Calculated properties

Compound	Symmetry	Theory	Result
GaCr3N2	Cmcm	r²SCAN	shear modulus 129 GPa; Young's modulus 310 GPa; Poisson ratio 0.20; density 6.52 g/cm³; hydrostatic bulk modulus 174 GPa; universal anisotropy index 0.04
monoclinic AgCs2I6Pu	C2/m, #12	r²SCAN+U	field gradient Vzz (Cs) 1.54 ×10²¹ V/m²; field gradient's asymmetry (Cs) 0.78; quadrupole coupling size (Cs) 0.128 MHz; highest NQR line (Cs) 0.026 MHz; field gradient Vzz (Ag) -2.76 ×10²¹ V/m²; field gradient's asymmetry (Ag) 0.67
monoclinic Br6K3Tl	P21/c, #14	r²SCAN+rVV10	calculated least direct gap with spin-orbit coupling 2.18 eV
K2Na2TlHg2VSe6S2	P2	HSE06	calculated least direct gap 2.06 eV